{"formula": "gamma-PdCl2", "sg": "P21/c", "case": "at 300 K", "xc": "r2SCAN+rVV10", "frequency below which heat is carried (50%) [cm-1]": 60, "frequency below which heat is carried (90%) [cm-1]": 148}
{"formula": "InN", "sg": "F-43m", "case": "absolute temperature 600 K", "xc": "r²SCAN", "frequency below which heat is carried (50%) [cm-1]": 95, "frequency below which heat is carried (90%) [cm-1]": 165}
{"formula": "half-Heusler ScNiBi", "sg": "F-43m", "case": "absolute temperature 300 K", "xc": "r²SCAN", "frequency below which heat is carried (50%) [cm-1]": 61, "frequency below which heat is carried (90%) [cm-1]": 98}
{"formula": "Tb2Te4O11", "sg": "C2/c", "case": "absolute temperature 300 K", "xc": "r²SCAN", "frequency below which heat is carried (50%) [cm-1]": 40, "frequency below which heat is carried (90%) [cm-1]": 139}
{"formula": "Ca2ZnAsN", "sg": "P21/m", "case": "absolute temperature 600 K", "xc": "r²SCAN", "frequency below which heat is carried (50%) [cm-1]": 50, "frequency below which heat is carried (90%) [cm-1]": 159}
{"formula": "AgGa5Se4S4", "sg": "P-42m", "case": "at 600 K", "xc": "r²SCAN", "frequency below which heat is carried (50%) [cm-1]": 34, "frequency below which heat is carried (90%) [cm-1]": 99}
{"formula": "A-type Pr2O3", "case": "absolute temperature 300 K", "xc": "r²SCAN", "frequency below which heat is carried (50%) [cm-1]": 67, "frequency below which heat is carried (90%) [cm-1]": 274}
{"formula": "Lu3AlO6", "sg": "R-3", "case": "absolute temperature 600 K", "xc": "r²SCAN", "frequency below which heat is carried (50%) [cm-1]": 56, "frequency below which heat is carried (90%) [cm-1]": 121}
{"formula": "Ni2PdF8", "sg": "C2/m", "case": "absolute temperature 600 K", "xc": "r2SCAN+U", "frequency below which heat is carried (50%) [cm-1]": 54, "frequency below which heat is carried (90%) [cm-1]": 157}
{"formula": "spinel Sn3N4", "case": "absolute temperature 600 K", "xc": "r²SCAN", "frequency below which heat is carried (50%) [cm-1]": 68, "frequency below which heat is carried (90%) [cm-1]": 177}
{"formula": "RbCr3S3", "sg": "P63/m", "case": "absolute temperature 300 K", "xc": "r²SCAN", "frequency below which heat is carried (50%) [cm-1]": 80, "frequency below which heat is carried (90%) [cm-1]": 196}
{"formula": "Ca3C3Se", "sg": "P1", "case": "absolute temperature 300 K", "xc": "r²SCAN", "frequency below which heat is carried (50%) [cm-1]": 65, "frequency below which heat is carried (90%) [cm-1]": 178}
{"formula": "Zr2Pd2InBi", "sg": "I-42d", "case": "at 600 K", "xc": "r²SCAN", "frequency below which heat is carried (50%) [cm-1]": 41, "frequency below which heat is carried (90%) [cm-1]": 97}
{"formula": "Sr2ZnSbP", "sg": "P21/m", "case": "absolute temperature 600 K", "xc": "r2SCAN+rVV10", "frequency below which heat is carried (50%) [cm-1]": 40, "frequency below which heat is carried (90%) [cm-1]": 101}
{"formula": "Pd2GeO6", "sg": "C2/m", "case": "absolute temperature 300 K", "xc": "r2SCAN+rVV10", "frequency below which heat is carried (50%) [cm-1]": 101, "frequency below which heat is carried (90%) [cm-1]": 227}
{"formula": "Mg3VO4", "sg": "P2/c", "case": "at 600 K", "xc": "r2SCAN+U", "frequency below which heat is carried (50%) [cm-1]": 142, "frequency below which heat is carried (90%) [cm-1]": 325}